Calculated properties

ordered SrAg2Ga0.5Al1.5 in P-4m2
functional: DFT-r2SCAN
ρλ along the worst axis: 23.5 ×10⁻¹⁶ Ω m²